First-principles data

Task: estimate the DFT (r2SCAN) result for Mn2RuSi in Pmm2.
Answer: net moment 0.00 μB/formula unit

Q: What does r²SCAN+U give for RhVO4 in Cc?
A: The magnetic moment is 0.00 μB/formula unit.

Q: What does DFT (r2SCAN) give for CaLa3Rh4O12 in Pm?
A: The magnetic moment is 0.98 μB/formula unit.

Q: What does DFT (r2SCAN) give for Cs2TlYF6 in Fm-3m?
A: The magnetic moment per formula unit is 0.00 μB.

Task: estimate the r²SCAN+U result for MnTiO4 in I41/a (remark: the magnetic order is undecided).
Answer: total magnetic moment 0.00 μB per formula unit

Q: What does DFT (PBE) give for LuTiNi11 in Imm2 (remark: another spin order may be lower)?
A: The magnetic moment is 1.66 μB per formula unit.

Task: estimate the DFT (r2SCAN) result for La3Tl in Pm-3m (remark: the magnetic order is undecided).
Answer: total spin moment per formula unit 1.06 μB

Task: estimate the r²SCAN+rVV10 result for BaNd18Te21 in P-62m (remark: 4f moments left out).
Answer: magnetic moment 0.00 μB per formula unit

Task: estimate the r²SCAN+rVV10 result for orthorhombic holmium manganite (remark: 4f moments left out).
Answer: total magnetic moment 0.00 μB per formula unit

Task: estimate the DFT (r2SCAN) result for Na2Mg2Zn15 in R-3m.
Answer: total magnetic moment 0.00 μB per formula unit

Q: What does r²SCAN+rVV10 give for CaCoF6 in R-3m (remark: another spin order may be lower)?
A: The magnetic moment is 5.00 μB per formula unit.

Task: estimate the rVV10 result for UIr2Si2 in P4/nmm (remark: not the ground state).
Answer: magnetic moment per formula unit 1.2 μB